GeIrO6Sr [P-31c] (temperature: 300 K) was studied in DFT (r2SCAN), where its lattice contribution to the thermal conductivity along a within one grain of size 100 nm equals 5.7 W/mK, its grain-interior phonon thermal conductivity parallel to b at 100 nm grain size equals 5.7 W/mK and its lattice thermal conductivity along the c axis within a single 100 nm grain equals 2.5 W/mK.
Within r2SCAN+U, YCrTiO5 [Pbam] (at 300 K) is found to have a lattice contribution to the thermal conductivity along a within one grain of size 100 nm of 2.9 W/mK, a grain-interior phonon thermal conductivity parallel to b at 100 nm grain size of 4.8 W/mK and a lattice thermal conductivity along the c axis within a single 100 nm grain of 3.9 W/mK.